## thallium yttrium chromium bromide (TlYCrBr6) in C2, #5
r2SCAN+U+rVV10 results
site-resolved magnetic moment (Cr): 3.58 Bohr magnetons

## tantalum iron phosphide (TaFeP2) in Pnma, #62
r²SCAN results
site-resolved magnetic moment (Fe): 2.00 Bohr magnetons

## lead neptunium bromide (PbNpBr6) in C2/m, #12
r2SCAN+rVV10 results
site-resolved magnetic moment (Np): 2.97 Bohr magnetons

## Ba2SrZn2Ga2 in R-3m
r2SCAN+rVV10 results
site-resolved magnetic moment (Ga): -0.05 Bohr magnetons

## Zr-Fe-Ir compound Zr2FeIr in P4/mmm, #123
r²SCAN results
site-resolved magnetic moment (Zr): -0.27 Bohr magnetons
site-resolved magnetic moment (Fe): 1.82 Bohr magnetons
site-resolved magnetic moment (Ir): 0.17 Bohr magnetons

## Hf-Ti-Bi compound HfTi3Bi3 in R-3, #148
r²SCAN results
site-resolved magnetic moment (Hf): -0.08 Bohr magnetons
site-resolved magnetic moment (Ti): 0.89 Bohr magnetons

## lithium gallium protactinium bromide (LiGaPaBr6) in P-31c, #163
r2SCAN+rVV10 results
site-resolved magnetic moment (Pa): 0.97 Bohr magnetons

## Mg-Ni-Au compound MgNiAu6 in P4/mmm, #123
r²SCAN results
site-resolved magnetic moment (Ni): 0.28 Bohr magnetons

## copper nickel plutonium oxide (CuNiPuO6) in P42nm, #102
r2SCAN+U results
site-resolved magnetic moment (Cu): -0.93 Bohr magnetons
site-resolved magnetic moment (Ni): 1.49 Bohr magnetons
site-resolved magnetic moment (Pu): 1.48 Bohr magnetons

## Zr-Fe-Rh compound Zr2FeRh in Fm-3m, #225
r²SCAN results
site-resolved magnetic moment (Zr): -0.29 Bohr magnetons
site-resolved magnetic moment (Fe): 1.92 Bohr magnetons
site-resolved magnetic moment (Rh): 0.30 Bohr magnetons